Compound & Symmetry & Method & Cell volume V (8 atoms) [Å³] \\
\hline
cubic lead polonide & Fm3̄m & DFT (r2SCAN) & 296.4 \\